{"formula": "Cs4PbMg3F12", "sg": "R-3m", "xc": "r2SCAN meta-GGA", "electron mass (in the ab plane) [m_e]": 0.82, "electron mass (along c) [m_e]": 3.4}
{"formula": "tetragonal As2BiO8Y", "sg": "No. 119", "xc": "r2SCAN meta-GGA", "distance to the next valence band [eV]": 1.12}
{"formula": "monoclinic AuRuY4", "sg": "No. 15", "xc": "r2SCAN meta-GGA", "elastic constant (C46) [GPa]": 0.8}
{"formula": "tetragonal AsCa4OSb", "sg": "No. 107", "case": "at a temperature of 300 K", "xc": "r2SCAN meta-GGA", "median free path (heat carriers) [nm]": 32, "median speed (heat carriers) [km/s]": 2.9, "median lifetime (heat carriers) [ps]": 10}
{"formula": "tetragonal NaO8PuSeW", "sg": "No. 82", "xc": "r2SCAN+U", "magnetisation [T]": 0.37}
{"formula": "CrSb2", "sg": "Pnnm", "xc": "revTPSS", "spin moment of Cr [μB]": 2.61, "lab value": "ordered moment 1.94 μB (marcasite/loellingite type, for Cr, 4 K, neutron diffraction)"}
{"formula": "rhombohedral O12WY6", "sg": "No. 148", "xc": "HSE06 hybrid DFT", "highest zone-centre vibration of the computed cell [cm⁻¹]": 816.6}
{"formula": "monoclinic Br6In3Y", "sg": "No. 14", "xc": "r2SCAN+rVV10", "mean Bader charge (Y) [e]": 2.08, "mean Bader charge (In) [e]": 0.75, "mean Bader charge (Br) [e]": -0.72}
{"formula": "monoclinic Cl2I4PaRb2", "sg": "No. 12", "xc": "r2SCAN+rVV10", "energy above hull [meV/atom]": 10, "cohesive energy [eV/atom]": 3.63, "density [g/cm³]": 4.57, "formation energy with spin-orbit coupling [eV/atom]": -1.739}
{"formula": "tetragonal Fe5Sn7", "sg": "No. 107", "xc": "r2SCAN meta-GGA", "states at Fermi level with spin-orbit coupling [per eV per atom]": 0.51}
{"formula": "Bi(SeO3)Cl", "sg": "P212121", "case": "at 300 K", "xc": "r2SCAN meta-GGA", "lattice thermal conductivity [W/(m K)]": 1.0, "isotopically pure lattice thermal conductivity [W/(m K)]": 1.0, "lattice thermal conductivity in 100 nm grains [W/(m K)]": 0.88, "lattice thermal diffusivity [mm²/s]": 0.57, "isochoric heat capacity [MJ/(m³ K)]": 1.81, "heat capacity weighted anharmonic linewidth percent of frequency": 3.8}
{"formula": "monoclinic Br6PbRb2Sr", "sg": "No. 14", "xc": "r2SCAN+rVV10", "mean Bader basin volume (Rb) [Å³]": 29.3, "mean Bader basin volume (Sr) [Å³]": 19.3, "mean Bader basin volume (Pb) [Å³]": 25.0, "mean Bader basin volume (Br) [Å³]": 44.2}
{"formula": "hexagonal In2IrMg4Pd", "sg": "No. 187", "xc": "r2SCAN meta-GGA", "lattice constant a [Å]": 4.633, "lattice constant c [Å]": 8.393, "density [g/cm³]": 6.657, "mean distance to the nearest neighbour [Å]": 2.713, "shortest distance between two atoms [Å]": 2.675}
{"formula": "trigonal Sn7Ti10", "sg": "No. 162", "xc": "r2SCAN meta-GGA", "remark": "metallic, and in good metals electrons carry most of the heat", "bulk over shear modulus": 1.84, "longitudinal sound speed [km/s]": 5.29, "transverse sound speed [km/s]": 2.97, "mean sound speed [km/s]": 3.31, "Debye temperature [K]": 368, "minimum lattice thermal conductivity [W/(m K)]": 0.87}
{"formula": "rhombohedral AgCl3", "sg": "No. 166", "xc": "r2SCAN+rVV10", "mean Bader basin volume (Ag) [Å³]": 18.8, "mean Bader basin volume (Cl) [Å³]": 27.5}
{"formula": "monoclinic Ag2NpO6Pb2", "sg": "No. 12", "xc": "r2SCAN meta-GGA", "hole mass (at 7° from c) [m_e]": 38}